r²SCAN+U run on HfV2O6 (C2/m) finished: effective mass of electrons along the crystallographic b axis = 1.5 m0, effective mass of electrons along the crystallographic a axis = 14 m0
r²SCAN+rVV10 run on RuAl(110) contact to PbI2 monolayer (remark: the sheet didn't stay whole) finished: unrelaxed interfacial cleavage energy = 1.069 J/m², equilibrium interlayer distance deq = 2.629 Å, work function Φ of the contact = 4.816 eV, shift of the vacuum level caused by the 2D overlayer = -0.260 eV
rVV10 run on Ti2TaMoS8 (Imm2) finished: N(E) within ~0.4 eV of EF = 0.443 states/eV per atom
r²SCAN with HSE06 band edges run on delafossite CuScO2 (R-3m), Cu on Sc's site finished: number of unpaired spins in charge state 0 = 2, number of unpaired spins in charge state -1 = 1, number of unpaired spins in charge state -2 = 0.00
PET-OMat-S (machine-learned potential) run on ScHfZnIn (P4mm) finished: wavenumber of the lowest-lying optical phonon at the Brillouin zone centre (negative if imaginary) = 93.77 1/cm
MACE-MPA-0 (machine-learned potential) run on Pt4AgCu5 (Pmmm) finished: bulk modulus = 150 GPa
r²SCAN with independent particles and HSE06's gap run on NaInO2 (R-3m) finished: Abbe no. = 32.8, polarization anisotropy of the absorption onset = 0.05 eV, electronic contribution to the relative permittivity at the independent-particle level = 3.40, theoretical maximum solar cell efficiency for a film 500 nm thick = 0.0 %, α at λ = 589 nm = 0.00 per μm
r2SCAN run on Cs2MgSn (Cmcm) finished: bulk modulus = 11 GPa